* Ni6Ge3Sb (Pmc21): r2SCAN computed electronic band gap 0.00 eV
* amorphous Ge₄₄Se₄₄Te₁₂: r2SCAN+rVV10 (remark: a learned potential made the glass) density 4.80 g/cm³